When Ga₈P₇As (P3m1) is calculated with GGA-PBEsol, the lowest optical phonon at the zone centre (negative if imaginary) is 36.65 cm⁻¹, the mean lattice thermal conductivity at 300 K is 50.41 W/(m K), the lattice thermal conductivity across the c axis at 300 K is 57.81 W/(m K), the lattice thermal conductivity along the c axis at 300 K is 35.59 W/(m K) and the mean lattice thermal conductivity at 300 K with a single isotope of each element is 53.03 W/(m K).
We ran r²SCAN on Ca₂HgP₂ (I4/mmm) and found that its lowest optical phonon at the zone centre (negative if imaginary) is 59.74 cm⁻¹.
We ran PET-MAD-S 1.6 (machine-learned potential) on Ba₃In₂O₆ (I4/mmm) and found that its lowest optical phonon at the zone centre (negative if imaginary) is 62.34 cm⁻¹.
We ran GGA-PBEsol on Si₅C₂Ge₃ (R3m) (pressurized to 4 GPa) and found that its lowest optical phonon at the zone centre (negative if imaginary) is 54.80 cm⁻¹.